RbAgO (space group I4/mmm), (001) plane strained biaxially by -1.5% / DFT-PBEsol (remark: doubtful) / harmonic average of the effective mass of holes over crystal directions 3.415 m_0
MgCdZnTe3 (space group P3m1) / DFT (LDA) / harmonic average of the effective mass of holes over crystal directions 0.226 m_0